Simulation summary

Task: estimate the r2SCAN, against HSE06's band edges result for the P_{S} defect in Cd5OS4 [I-4m2].
Answer: defect's classical barrier to capture 0.42 eV and peak energy of the acceptor's emission 0.71 eV